Q: What does HSE give for NiYBaTe3 (C2/m, monoclinic)?
A: The theoretical energy gap is 0.67 eV.

Task: estimate the r²SCAN+rVV10 result for AlLiPo2 (I-42d, tetragonal).
Answer: theoretical energy gap 1.82 eV

Q: What does HSE give for Zn2MgS2Se (Imm2, orthorhombic)?
A: The theoretical energy gap is 3.17 eV.

Q: What does PBEsol+DMFT give for Sc3CoNiPt (I4/mmm)?
A: The theoretical energy gap is 0.00 eV.

Task: estimate the HSE06+D3 result for cubic BSb.
Answer: theoretical energy gap 1.18 eV

Task: estimate the GW (G0W0 from r²SCAN) result for spinel ZnIn2O4 (Fd-3m).
Answer: theoretical energy gap 3.27 eV

Q: What does B1WC give for Mn2CrCl6 (C2/m, monoclinic)?
A: The theoretical energy gap is 2.43 eV.

Task: estimate the HSE result for HfSc6S8 (Fm-3m, cubic).
Answer: theoretical energy gap 0.00 eV

Q: What does HSE give for NaBa2Cu3S5 (C2/m)?
A: The theoretical energy gap is 1.56 eV.

Q: What does r²SCAN+rVV10 give for Ba(O2)5 (P4/mmm)?
A: The theoretical energy gap is 0.17 eV.

Task: estimate the HSE result for Mo2SnS8 (C2/m, monoclinic).
Answer: theoretical energy gap 0.00 eV

Task: estimate the HSE result for AlGa2Tl2As5 (R3m, rhombohedral) (in the Tl2Ga2AlSb5 lattice).
Answer: theoretical energy gap 0.00 eV

Task: estimate the HSE result for Ti2ScB6 (P6/mmm, hexagonal).
Answer: theoretical energy gap 0.00 eV

Task: estimate the SG4 result for Ti3SiC (Pm-3m, cubic) (in the Ti3GaC lattice).
Answer: theoretical energy gap 0.00 eV

Q: What does PBE0 give for Tl2LaAcTe3Se (C2/m, monoclinic) ((001) in-plane biaxial strain of +1%, no out-of-plane cell relaxation)?
A: The theoretical energy gap is 2.55 eV.

Task: estimate the rVV10 result for MnSnHfN (Cmcm, orthorhombic).
Answer: theoretical energy gap 0.00 eV

Task: estimate the HSE result for KH2PO2 (C2/c, monoclinic).
Answer: theoretical energy gap 6.80 eV

Task: estimate the HSE result for TeO2(010) surface (Ima2, orthorhombic) (film thickness 13.1 Å).
Answer: theoretical energy gap 3.83 eV
Measurements on bulk TeO2 (P41212) find an optical gap of 3.5 eV.

Q: What does HSE give for Sr2CuO5C (I-42m, tetragonal)?
A: The theoretical energy gap is 2.63 eV.

Q: What does r²SCAN give for RhScGe (P4/nmm, tetragonal)?
A: The theoretical energy gap is 0.00 eV.

Task: estimate the DD-RSH-CAM result for NaLiSrBr4 (Cm).
Answer: theoretical energy gap 7.36 eV

Q: What does LDA (VWN) give for RhV (P2/m, monoclinic)?
A: The theoretical energy gap is 0.00 eV.

Task: estimate the HSE result for C3H8ON2 (Fdd2, orthorhombic).
Answer: theoretical energy gap 5.87 eV

Q: What does r²SCAN give for Mg2CrPd5 (Pbam)?
A: The theoretical energy gap is 0.00 eV.

Task: estimate the HSE result for CoSb2-type RhP2.
Answer: theoretical energy gap 0.81 eV
Experiment gives it an optical gap of 1.0 eV (powder, 298 K, approximate, diffuse reflectance).

Q: What does GW (G0W0 from PBE) give for AlGa4YN6 (P3m1, trigonal)?
A: The theoretical energy gap is 2.99 eV.

Task: estimate the HSE06+D3(BJ) result for p-chloranil (C6Cl4O2) (1.5 GPa).
Answer: theoretical energy gap 2.29 eV

Task: estimate the GFN1-xTB (tight binding) result for SnNb3S7Se (P3m1, trigonal) (remark: doubtful: it relaxed to a cell whose proportions differ from the given one's by over 8%).
Answer: theoretical energy gap 0.00 eV

Task: estimate the HISS result for TiBaS4(001) surface (C2/c, monoclinic) (film thickness 13.9 Å).
Answer: theoretical energy gap 2.69 eV

Task: estimate the r²SCAN0 result for RbFeS2 (C2/c).
Answer: theoretical energy gap 3.65 eV

Task: estimate the GGA-PBEsol result for chalcopyrite AlAgS2 (uniaxial strain ε = -1% along [001]).
Answer: theoretical energy gap 1.83 eV
When unstrained AlAgS2 (chalcopyrite, I-42d) is measured, the band gap is 3.13 eV.

Q: What does rev-vdW-DF2 give for AlCuCoRu (P4mm, tetragonal)?
A: The theoretical energy gap is 0.00 eV.